cubic WMo (Fd-3m, No. 227), B at an interstitial site | MS2 | volume that one added B atom takes up: 9.8 Å³ | change of the cell's net moment with one B atom added: 0.00 μB